First-principles data

1. CoPt7Ge4 [Pm, no. 6]: r²SCAN Co–neighbour distance averaged over the 13 closest atoms 2.866 Å, Pt–neighbour distance averaged over the 13 closest atoms 2.887 Å
2. YCuSnSe2S [Cmcm, no. 63], p-type transport: HSE06 + SOC S (600 K, doping 1e+18 cm⁻³) 658 uV/K, S (600 K, doping 1e+19 cm⁻³) 462 uV/K, S (600 K, doping 1e+20 cm⁻³) 283 uV/K, S (600 K, doping 1e+21 cm⁻³) 133 uV/K
3. cubic Rb2KCrF6: r2SCAN+U energy above the hull (EAH) 0.0 meV atom⁻¹, mass density 3.65 g/cm³
4. film of tetragonal YSi2(001) on rock-salt LiI(100): r2SCAN+rVV10 shortest film–substrate distance 3.41 Å, dipole-induced potential shift at the interface 0.47 eV
5. a-Sc0.9Lu0.1O1.5 on GaN: dielectric-dependent PBE0 (remark: a learned potential made the glass) computed energy gap of the insulator 5.891 eV
6. KGeON [Pca2_1, no. 29]: r²SCAN Pugh's ductility index (B/G) 2.15, longitudinal speed of sound 5.87 km/s, transverse sound velocity 3.14 km/s, mean sound velocity vm 3.51 km/s, Debye temperature (ΘD) 422 K, minimum lattice thermal conductivity κ_min 1.1 W/mK
7. CaGd2O4 [Cmcm]: HSE06 computed energy band gap 4.48 eV
8. Y6Rh2Al [Immm, no. 71]: r²SCAN reflectance dip wavelength 620 nm, reflectance at the dip 52 %
9. Ho2CF2 [P-3m1, no. 164]: r²SCAN (remark: 4f levels left out) energy above the hull (EAH) 0.0 meV atom⁻¹, mass density 8.83 g/cm³
10. CaSn2O3 (010) surface [Pnma, no. 62]: r2SCAN+rVV10 surface ionisation energy 5.07 eV
11. Rb2TlBO3 [P2_13, no. 198]: r²SCAN formation enthalpy -1.84 eV/atom
12. Ba3(VO)2(PO4)4 [P-1, no. 2], Ba-site K (K_Ba), Wyck. 2i, x/a = 0.42, y/b = 0.79, z/c = 0.41: r2SCAN with HSE06 band edges (remark: further charges may be stable) free-to-bound emission linewidth at 300 K (electron capture in charge state 0) 0.72 eV
13. spinel Y2CdSe4 [Fd-3m, no. 227]: r2SCAN+rVV10 largest principal value of the r2SCAN BTE lattice thermal conductivity tensor at 300 K 3.61 W/mK, lattice thermal conductivity relative to bulk for a grain size of 50 nm at 300 K (dispersion-corrected r2SCAN) 43.3 %
14. TaV2N (010) surface [C2/m, no. 12], film thickness 4.4 Å: TM work function 4.29 eV
15. P21212 Pd7Se4(010) on P63/mmc BN(0001): r2SCAN+rVV10 (remark: this method failed a lab check: work of separation) interface separation energy 0.546 J/m^2
16. HfRh5In4 [P4/mmm, no. 123]: r²SCAN number of 5p electrons per indium atom in filled states 2.0, indium 5p band centre (filled states only, Fermi level at zero) -4.19 eV
17. δ-Pd2Al3 [P-3m1], at 600 K: r²SCAN heat-carrier mean free path (median) 35 nm, thermal-conductivity-weighted median phonon group velocity 3.3 km/s, median lifetime of the phonons responsible for heat conduction 9.7 ps
18. V3W3Sn2 [R32]: r²SCAN N_3d(EF) of V in states/(eV·V atom) 0.74, N_5d(EF) of W in states/(eV·W atom) 0.35, N_5s(EF) of Sn in states/(eV·Sn atom) 0.007, N_5p(EF) of Sn in states/(eV·Sn atom) 0.045
19. Cu3Sn [P6_3/mmc, no. 194], Sn(3d) photoemission peak, reference: white tin, in space group 141: r²SCAN binding energy relative to the Fermi level 485.13 eV, XPS chemical shift 0.23 eV, initial-state CLS 0.09 eV, final-state contribution to the core-level shift 0.14 eV
20. Ga2AlSn [R-3m, no. 166]: r²SCAN width of the hyperbolic region 0.00 eV, mean interband ε″ (800–2500 nm) 77
21. Ti3TaN4 [Pm-3m, no. 221], Ti(2p) photoemission peak, reference: titanium, in space group 194: r²SCAN binding energy relative to the Fermi level 454.71 eV, XPS chemical shift 0.91 eV, initial-state CLS 1.11 eV, final-state contribution to the core-level shift -0.20 eV
22. ordered YP0.75Sb0.25 [Cmmm, no. 65], fixed Y4As3Sb cell: r²SCAN lowest optical phonon frequency at Γ (imaginary shown as negative) 85.90 cm-1
23. Pd5TlAs [P4/mmm, no. 123]: r²SCAN unscreened plasma frequency 3.2 eV, root mean square electron velocity on the Fermi surface 0.66 ×10⁶ m/s, sum of the spin-up and spin-down DOS at the Fermi energy 0.15 per eV per atom, electron-phonon coupling strength 0.12, electron-phonon coupling parameter for transport 0.13, λtr-weighted median phonon energy 12 meV
24. La2Au3Al4Sn [P-4m2]: r²SCAN (remark: metallic, and in good metals electrons carry most of the heat) Pugh's ductility index (B/G) 2.29, longitudinal speed of sound 4.22 km/s, transverse sound velocity 2.22 km/s, mean sound velocity vm 2.48 km/s, Debye temperature (ΘD) 266 K, minimum lattice thermal conductivity κ_min 0.63 W/mK